| compound | space group | case | theory | remark | result |
|---|---|---|---|---|---|
| Ca₄InO₅ | I4/m | wavelength: 633, thickness: 10 | PBEsol, for the best-conducting or the mean polarisation | - | energy of the lowest plasmon for the best-conducting or the mean polarisation 1.69 eV; photon energy at which transitions between bands give an ε2 of 1 for the best-conducting or the mean polarisation 3.35 eV |
| Y₅CSe₄ | R3̄m | - | r2SCAN, for the best-conducting or the mean polarisation | above a zero of ε1 at 1.82 eV that is too damped to count | energy of the lowest plasmon for the best-conducting or the mean polarisation 17.10 eV |